NaSb(PO4)2 (C2/m) by r2SCAN -> clamped-ion dielectric permittivity ε(∞) 2.77
NaAuS₂ (Amm2, No. 38) by r2SCAN -> clamped-ion dielectric permittivity ε(∞) 6.24, min ω_opt(Γ) 81 cm-1, highest optical phonon frequency for q → 0 including the nonanalytic term 358 cm-1
LiRaF₃ (Pm3̄m, No. 221) by HSE06 -> clamped-ion dielectric permittivity ε(∞) 2.48, min ω_opt(Γ) 119 cm-1, highest optical phonon frequency for q → 0 including the nonanalytic term 460 cm-1
OsSiS (Pmn2₁, No. 31) by r2SCAN -> clamped-ion dielectric permittivity ε(∞) 15.40, min. optical phonon freq. 139 cm-1, highest optical phonon frequency for q → 0 including the nonanalytic term 526 cm-1, largest principal refractive index 4.12, mean Born effective charge Z* of osmium -5.26 e